Calculated properties

Formula; Symmetry; Method; Result
K7CsSi8; #91; r²SCAN+rVV10; "volume of the conventional unit cell 1935 Å³; number of formula units Z 4"
AuTi4C2As; #187; PET-OMat-S (machine-learned potential); "unit cell volume 109.5 Å³; number of formula units Z 1"